Computed values

Formula	Space group	Functional	Result
Li2Cu3	#2	r²SCAN	unit cell volume (10 atoms) 131.5 Å³
InAl2Sb3	#156	LDA	unit cell volume 180.5 Å³; number of atoms in the cell 6
UAl5	#65	r²SCAN	unit cell volume 220.3 Å³; number of atoms in the cell 12
ScGa3N4	Pm-3m	PBEsol	unit cell volume 79.95 Å³; number of formula units Z 1
SrCdAsI	Pmm2	PBE+D3(BJ)	unit cell volume 164.1 Å³; number of formula units Z 1
RuWN2	#166	CHGNet 0.3.0 (machine-learned potential)	unit cell volume (hexagonal axes, Z = 3) 127.4 Å³
Ga5Al3Sb2As6	#38	HSE06	unit cell volume 780.0 Å³; number of formula units Z 2; volume per atom 24.37 Å³
Cr2TiSe4	#12	r²SCAN	unit cell volume (14 atoms) 284.5 Å³
Li2Al3AsO8	#166	r²SCAN	unit cell volume (hexagonal axes) 383.9 Å³; number of atoms in the cell 42
Ba2YAgO4	#123	PBEsol	unit cell volume 158.1 Å³; number of atoms in the cell 8
LaScZn	P4/nmm	r²SCAN	unit cell volume 157.3 Å³; number of formula units Z 2; volume per atom 26.21 Å³
β-quartz-type beryllium difluoride	-	SevenNet-l3i5+D3(BJ) (machine-learned potential)	unit cell volume (Z = 3) 110.7 Å³; volume per atom 12.30 Å³
Re2P	#62	MS2	unit cell volume (12 atoms) 161.4 Å³
Ba2CoUO6	#225	r2SCAN+U	unit cell volume (40 atoms) 591.2 Å³; volume per atom 14.78 Å³
VWSiC3	#8	PBEsol	unit cell volume (12 atoms) 136.5 Å³
NbSe2	Pa-3	vdW-DF3-opt2	unit cell volume 259.0 Å³; number of atoms in the cell 12
YLaInSn	#216	PBEsol	unit cell volume (16 atoms) 441.7 Å³
Cu2HgSnS2Se2	#1	PET-OMAD-S (machine-learned potential)	unit cell volume 357.4 Å³; number of formula units Z 2
L12 Ni3Fe	Pm-3m	EAM (force field)	unit cell volume 41.47 Å³; number of formula units Z 1
Hf3CTe	#63	r²SCAN	unit cell volume (20 atoms) 362.2 Å³
V3Co2Ga3	#189	PBEsol	unit cell volume (8 atoms) 102.3 Å³
ZrGe2SiO8	C2	rigid-ion Morse (force field)	unit cell volume 466.3 Å³; number of formula units Z 2
Hf3BO	#62	r²SCAN	unit cell volume (Z = 4) 286.0 Å³
Mn7Ga2O6	C2/m	PBEsol	unit cell volume (30 atoms) 326.2 Å³
Ge3Si3N8	#166	PBE	unit cell volume (hexagonal axes) 393.5 Å³; number of formula units Z 3
HgAsP	#160	r2SCAN+rVV10	unit cell volume (hexagonal axes) 223.0 Å³; number of formula units Z 3; volume per atom 24.78 Å³
ordered Ba0.5Ca0.5ZnGe	#164	HSE06	unit cell volume (6 atoms) 148.3 Å³
boron subphosphide	#166	PET-OMat-S (machine-learned potential)	unit cell volume (hexagonal axes, Z = 6) 368.1 Å³; volume per atom 8.763 Å³
barium metagermanate	#148	PBEsol	unit cell volume (hexagonal axes) 419.7 Å³; number of atoms in the cell 30
lithium ruthenate	#12	r²SCAN	unit cell volume 208.8 Å³; number of atoms in the cell 24
Sc3TaO7	#20	MACE-MPA-0 (machine-learned potential)	unit cell volume (Z = 4) 526.9 Å³; volume per atom 11.98 Å³
Sc2BiSbTe6	#6	rev-vdW-DF2	unit cell volume (10 atoms) 314.7 Å³; volume per atom 31.47 Å³